compound  symmetry  method  remark  result
Sr2BiAlO6  P21/c  r2SCAN+rVV10  -  total spin moment per formula unit 0.00 μB
Mn2NbS6  C2/m  r2SCAN+rVV10  the magnetic order is undecided  M_tot per f.u. 5.23 μB